Pd2Y5Er2Te2 in Imm2, #44; r2SCAN; Cv (T = 50 K): 138 J/(mol K); Cv (T = 100 K): 224 J/(mol K); Cv (T = 200 K): 261 J/(mol K); Cv (T = 298 K): 268 J/(mol K); Cv (T = 600 K): 273 J/(mol K); Cv (T = 1000 K): 274 J/(mol K)
quadruple perovskite Ru4Cu3NaO12; r2SCAN; Cv (T = 50 K): 38 J/(mol K); Cv (T = 100 K): 144 J/(mol K); Cv (T = 200 K): 298 J/(mol K); Cv (T = 298 K): 382 J/(mol K); Cv (T = 600 K): 464 J/(mol K); Cv (T = 1000 K): 486 J/(mol K)
LaCN2F in P21/m, #11; r2SCAN; Cv (T = 50 K): 16.5 J/(mol K); Cv (T = 100 K): 45.0 J/(mol K); Cv (T = 200 K): 76.0 J/(mol K); Cv (T = 298 K): 90.0 J/(mol K); Cv (T = 600 K): 107.5 J/(mol K); Cv (T = 1000 K): 116.5 J/(mol K)
Nb5Si3 in I4/mcm, #140; r2SCAN; Cv (T = 50 K): 23.2 J/(mol K); Cv (T = 100 K): 84.8 J/(mol K); Cv (T = 200 K): 150.4 J/(mol K); Cv (T = 298 K): 174.4 J/(mol K); Cv (T = 600 K): 192.8 J/(mol K); Cv (T = 1000 K): 196.8 J/(mol K) [experiment: heat capacity = 181.4 J/(mol K) (298.15 K)]
C10H6CaN4O4 in I41/amd; r2SCAN+rVV10; Cv (T = 50 K): 62 J/(mol K); Cv (T = 100 K): 123 J/(mol K); Cv (T = 200 K): 200 J/(mol K); Cv (T = 298 K): 268 J/(mol K); Cv (T = 600 K): 420 J/(mol K); Cv (T = 1000 K): 512 J/(mol K)
SrNa2P4O12 in P4/nbm, #125; r2SCAN; Cv (T = 50 K): 51 J/(mol K); Cv (T = 100 K): 135 J/(mol K); Cv (T = 200 K): 247 J/(mol K); Cv (T = 298 K): 312 J/(mol K); Cv (T = 600 K): 407 J/(mol K); Cv (T = 1000 K): 446 J/(mol K)
arsenopyrite-type FeAsTe; r2SCAN; Cv (T = 50 K): 13.2 J/(mol K); Cv (T = 100 K): 39.3 J/(mol K); Cv (T = 200 K): 61.8 J/(mol K); Cv (T = 298 K): 68.4 J/(mol K); Cv (T = 600 K): 73.2 J/(mol K); Cv (T = 1000 K): 74.1 J/(mol K)
Au2Hf in I4/mmm, #139; r2SCAN; Cv (T = 50 K): 39.6 J/(mol K); Cv (T = 100 K): 62.4 J/(mol K); Cv (T = 200 K): 71.4 J/(mol K); Cv (T = 298 K): 73.2 J/(mol K); Cv (T = 600 K): 74.4 J/(mol K); Cv (T = 1000 K): 74.7 J/(mol K)
ULa3O6Cl3 in P63/m, #176; r2SCAN; Cv (T = 50 K): 72 J/(mol K); Cv (T = 100 K): 156 J/(mol K); Cv (T = 200 K): 242 J/(mol K); Cv (T = 298 K): 278 J/(mol K); Cv (T = 600 K): 311 J/(mol K); Cv (T = 1000 K): 320 J/(mol K)
Zn2CdS3 in Cc, #9; r2SCAN; Cv (T = 50 K): 41.4 J/(mol K); Cv (T = 100 K): 81.6 J/(mol K); Cv (T = 200 K): 123.0 J/(mol K); Cv (T = 298 K): 136.2 J/(mol K); Cv (T = 600 K): 146.4 J/(mol K); Cv (T = 1000 K): 148.2 J/(mol K)
PdCu2AgF8 in C2/m, #12; r2SCAN; Cv (T = 50 K): 65 J/(mol K); Cv (T = 100 K): 146 J/(mol K); Cv (T = 200 K): 232 J/(mol K); Cv (T = 298 K): 264 J/(mol K); Cv (T = 600 K): 289 J/(mol K); Cv (T = 1000 K): 295 J/(mol K)
Ru2MgO6 in P-31m, #162; r2SCAN; Cv (T = 50 K): 19.8 J/(mol K); Cv (T = 100 K): 60.3 J/(mol K); Cv (T = 200 K): 128.7 J/(mol K); Cv (T = 298 K): 167.4 J/(mol K); Cv (T = 600 K): 207.0 J/(mol K); Cv (T = 1000 K): 217.8 J/(mol K)
Ca2ZrSi4O12 in P21/m; r2SCAN; Cv (T = 50 K): 46 J/(mol K); Cv (T = 100 K): 131 J/(mol K); Cv (T = 200 K): 249 J/(mol K); Cv (T = 298 K): 317 J/(mol K); Cv (T = 600 K): 414 J/(mol K); Cv (T = 1000 K): 448 J/(mol K)
ZnOHF in Pnma, #62; r2SCAN; Cv (T = 50 K): 10.8 J/(mol K); Cv (T = 100 K): 30.8 J/(mol K); Cv (T = 200 K): 56.8 J/(mol K); Cv (T = 298 K): 69.6 J/(mol K); Cv (T = 600 K): 84.4 J/(mol K); Cv (T = 1000 K): 89.6 J/(mol K)
Ca5Ge3O11 in P-1, #2; r2SCAN; Cv (T = 50 K): 55 J/(mol K); Cv (T = 100 K): 160 J/(mol K); Cv (T = 200 K): 296 J/(mol K); Cv (T = 298 K): 365 J/(mol K); Cv (T = 600 K): 439 J/(mol K); Cv (T = 1000 K): 460 J/(mol K)
elpasolite CrNaRb2F6; r2SCAN+U; Cv (T = 50 K): 58 J/(mol K); Cv (T = 100 K): 125 J/(mol K); Cv (T = 200 K): 191 J/(mol K); Cv (T = 298 K): 218 J/(mol K); Cv (T = 600 K): 240 J/(mol K); Cv (T = 1000 K): 246 J/(mol K)
GaRh5Mg2B2 in P4/mbm, #127; r2SCAN; Cv (T = 50 K): 39 J/(mol K); Cv (T = 100 K): 115 J/(mol K); Cv (T = 200 K): 189 J/(mol K); Cv (T = 298 K): 217 J/(mol K); Cv (T = 600 K): 240 J/(mol K); Cv (T = 1000 K): 246 J/(mol K)
AgBO2 in I-42d, #122; r2SCAN; Cv (T = 50 K): 14.0 J/(mol K); Cv (T = 100 K): 28.8 J/(mol K); Cv (T = 200 K): 50.0 J/(mol K); Cv (T = 298 K): 66.0 J/(mol K); Cv (T = 600 K): 87.6 J/(mol K); Cv (T = 1000 K): 94.8 J/(mol K)
InBeLa3S7 in P63, #173; r2SCAN; Cv (T = 50 K): 77 J/(mol K); Cv (T = 100 K): 167 J/(mol K); Cv (T = 200 K): 246 J/(mol K); Cv (T = 298 K): 272 J/(mol K); Cv (T = 600 K): 292 J/(mol K); Cv (T = 1000 K): 296 J/(mol K)
NdNaSe2 in R-3m, #166; r2SCAN+rVV10; Cv (T = 50 K): 38.8 J/(mol K); Cv (T = 100 K): 75.2 J/(mol K); Cv (T = 200 K): 92.4 J/(mol K); Cv (T = 298 K): 96.4 J/(mol K); Cv (T = 600 K): 98.8 J/(mol K); Cv (T = 1000 K): 99.6 J/(mol K)
CdHgMg2Se4 in I-42m, #121; r2SCAN+rVV10; Cv (T = 50 K): 77.6 J/(mol K); Cv (T = 100 K): 133.6 J/(mol K); Cv (T = 200 K): 176.0 J/(mol K); Cv (T = 298 K): 188.0 J/(mol K); Cv (T = 600 K): 196.8 J/(mol K); Cv (T = 1000 K): 198.4 J/(mol K)
GaMoO4 in I41md; r2SCAN+U; Cv (T = 50 K): 10.2 J/(mol K); Cv (T = 100 K): 38.4 J/(mol K); Cv (T = 200 K): 84.0 J/(mol K); Cv (T = 298 K): 109.8 J/(mol K); Cv (T = 600 K): 136.8 J/(mol K); Cv (T = 1000 K): 144.6 J/(mol K)
DyGaO3 in Pnma; r2SCAN; Cv (T = 50 K): 14.5 J/(mol K); Cv (T = 100 K): 39.5 J/(mol K); Cv (T = 200 K): 78.0 J/(mol K); Cv (T = 298 K): 97.5 J/(mol K); Cv (T = 600 K): 116.5 J/(mol K); Cv (T = 1000 K): 121.5 J/(mol K)
K2SiAs2 in Ibam, #72; r2SCAN+rVV10; Cv (T = 50 K): 47.5 J/(mol K); Cv (T = 100 K): 82.5 J/(mol K); Cv (T = 200 K): 108.0 J/(mol K); Cv (T = 298 K): 116.0 J/(mol K); Cv (T = 600 K): 122.5 J/(mol K); Cv (T = 1000 K): 124.0 J/(mol K)